{"formula": "CoNiPd2", "sg": "#187", "case": "double counting: fixed, bands: r2scan, kelvin: 600", "xc": "r²SCAN+DMFT at 600 K with a fixed double counting", "magnetic-ion contribution to the states at the poorer edge of the DMFT gap (0 if there is no gap or a wide band sets it) [%]": 0.00}
{"formula": "CuTiSe2", "sg": "#8", "case": "double counting: fixed, bands: r2scan, kelvin: 600", "xc": "r²SCAN+DMFT at 600 K with a fixed double counting", "magnetic-ion contribution to the states at the poorer edge of the DMFT gap (0 if there is no gap or a wide band sets it) [%]": 0.00}